Simulation summary

Within DFT (r2SCAN), YRu6As4 [P-6m2] is found to have a nearest-neighbour bond length d(Ru–As) of 2.41 angstrom and a nearest-neighbour bond length d(Y–As) of 3.02 angstrom. Within DFT (r2SCAN), ZrPt5Au2 [Fmmm] is found to have a worst-axis resistivity scaling figure of merit ρ0 × λ of 29.7 ×10⁻¹⁶ Ω m².